First-principles data

| crystal | space group | functional | result |
|---|---|---|---|
| rhombohedral Ga2Mg2O5 | R3m | MACE-MPA-0+D3(BJ) (machine-learned potential) | unit-cell volume (hexagonal axes) 299.0 Å³; number of formula units Z 3; volume per atom 11.08 Å³ |
| monoclinic GaAlO3 | Cm | MACE-MPA-0+D3(BJ) (machine-learned potential) | volume of the conventional unit cell (Z = 4) 201.8 Å³ |
| triclinic C8P4N12S8 | P-1 | r2SCAN+rVV10 | cell volume 567.7 Å³; number of atoms in the cell 32 |
| hexagonal ReB | P63/mmc | r2SCAN | cell volume (4 atoms) 41.92 Å³; volume per atom 10.48 Å³ |
| tetragonal Ga4ZnAg4 | I4/mmm | r2SCAN | unit-cell volume (18 atoms) 301.3 Å³ |
| tetragonal RuDyAsO | P4/nmm | r2SCAN | volume of the unit cell 132.0 Å³; number of atoms in the cell 8 |
| monoclinic Pb2SiGe2 | Cm | PET-MAD-S 1.6 (machine-learned potential) | unit-cell volume (20 atoms) 578.4 Å³ |
| cubic PdAsP | P213 | r2SCAN | unit cell volume (12 atoms) 203.8 Å³ |
| monoclinic In2HgAgPd4Sc8 | P2/m | SevenNet-l3i5 (machine-learned potential) | conventional cell volume (16 atoms) 321.7 Å³ |
| Cd2MgZnSTe3 | Cm | PET-OMat-S (machine-learned potential) | unit cell volume 1007 Å³; number of atoms in the cell 32 |
| orthorhombic Pd3Si | Pnma | PBEsol | cell volume V (Z = 4) 227.2 Å³ |
| tetragonal Cu4Ag | P4/nmm | PET-OMAD-S (machine-learned potential) | unit cell volume 124.3 Å³; number of formula units Z 2 |
| tetragonal GaYSr | P4/nmm | PBEsol | volume of the unit cell 185.6 Å³; number of formula units Z 2 |
| Li4Cl3Br | Cmmm | PBE | volume of the conventional unit cell (16 atoms) 287.9 Å³ |
| orthorhombic TaO2 | Fmm2 | r2SCAN+D3(BJ) | cell volume (Z = 4) 150.1 Å³ |
| cubic Co2NbSi | Fm-3m | PBEsol | conventional cell volume (16 atoms) 195.3 Å³ |